Computed values

At the PBEsol level, Pd2Cu7Sn3 (P3m1, no. 156) shows a volume of the unit cell of 172.3 Å³ and a number of formula units Z of 1.